formula & symmetry & functional & remark & result \\
\hline
CuIrO2 & P-1 & r2SCAN & - & D_calc 10.95 g/cm^3; formation energy ΔE_cp relative to the most competing phases 84 meV per atom; cohesive energy per atom 4.83 eV atom⁻¹; DOS at the Fermi level 0.45 per eV per atom \\
Cs2PuAs2O6 & C2/m & r2SCAN+rVV10 & - & m*_h,a 1.9 m_e; hole mass along the b-axis 2.8 m_e; out-of-plane hole effective mass (⊥ ab) 37 m_e \\
CrB-type niobium monoboride & - & HSE06 + spin-orbit coupling & - & intrinsic S_cc(300 K) -8 μV/K; intrinsic S_cc(600 K) -17 μV/K; intrinsic S_cc(900 K) -23 μV/K \\
Rb4Nb2Si8O23 & P-1 & r2SCAN & without LO-TO splitting & ω_max(Γ) 1165 cm^-1 \\
C8H8O4F2 & P-1 & r2SCAN+rVV10 & - & elastic constant C45 -2.7 GPa; elastic constant C46 9.0 GPa; elastic constant C56 -7.2 GPa \\
KCaHF2 & P4/mmm & r2SCAN & - & absolute value of eQV_zz/h at the calcium nucleus 1.76 MHz; Ca NQR frequency ν_NQR (highest line) 0.378 MHz; electric field gradient V_zz at H 0.48 ×10²¹ V/m²; H quadrupolar asymmetry parameter η_Q 0.00; absolute value of eQV_zz/h at the hydrogen nucleus 0.033 MHz; H NQR frequency ν_NQR (highest line) 0.025 MHz \\
TaAg2Al3 & P4mm & r2SCAN & - & D(E) averaged from about 0.2 eV below to about 0.2 eV above E_F 0.408 states/eV per atom; Drude plasma energy ħω_p averaged over directions 5.045 eV; basal-plane Drude plasma energy ħω_p 5.536 eV; c-axis Drude plasma frequency 3.881 eV; ρ_0λ averaged over transport directions 12.69 10⁻¹⁶ Ω m²; (ρλ)_ab 10.85 10⁻¹⁶ Ω m² \\
Ti3Pd2Pt3 & Immm & r2SCAN & - & electric field gradient V_zz at Pd 4.31 ×10²¹ V/m²; Pd quadrupolar asymmetry parameter η_Q 0.55; absolute value of eQV_zz/h at the palladium nucleus 68.8 MHz; Pd NQR frequency ν_NQR (highest line) 19.6 MHz \\
Ba3Pd7Au2 & R-3m & r2SCAN & - & bare Drude plasma energy 1.70 eV; energy of the lowest plasmon mode 22.67 eV; fraction of incident sunlight absorbed by an opaque specimen 48 %; light transmittance τ_v of a 10 nm layer 25 %; hyperbolic window width 0.00 eV; average interband contribution to Im(ε) in the 800–2500 nm range 23 \\
GdBe2B4O8(BO3) & Pna2_1 & r2SCAN & - & T_MF 0.32 K; Θ_CW 0.32 K \\
Mg3Rh4As & I4/mmm & r2SCAN & - & electron occupation of the 4d subshell per rhodium atom 8.7; mean energy of the filled rhodium 4d states measured from the Fermi level -2.50 eV; electron occupation of the 4s subshell per arsenic atom 1.6; mean energy of the filled arsenic 4s states measured from the Fermi level -12.60 eV; electron occupation of the 4p subshell per arsenic atom 3.6; mean energy of the filled arsenic 4p states measured from the Fermi level -5.31 eV \\
Sc2InAl & Cmmm & r2SCAN & - & average QTAIM atomic volume of Sc 13.3 Å^3; average QTAIM atomic volume of In 29.9 Å^3; average QTAIM atomic volume of Al 26.8 Å^3 \\
NaGaPo2 & I4/mcm & r2SCAN+rVV10 & - & electric field gradient V_zz at Na 0.22 ×10²¹ V/m²; Na quadrupolar asymmetry parameter η_Q 0.00; absolute value of eQV_zz/h at the sodium nucleus 0.546 MHz; Na NQR frequency ν_NQR (highest line) 0.273 MHz; Ga quadrupolar asymmetry parameter η_Q 0.00 \\
Al4VO7 & Cmcm & r2SCAN+U & - & bulk elastic modulus 132 GPa \\
YTi2 & Cmcm & r2SCAN & - & yttrium 4d density of states at the Fermi energy per eV per yttrium atom 0.54; titanium 3d density of states at the Fermi energy per eV per titanium atom 0.66 \\
VN (100)/InSe (0001) [P-6m2] junction & - & r2SCAN+rVV10 & - & shortest nearest-neighbor distance across the interface 2.96 Å; dipole potential step across the interface -0.47 eV \\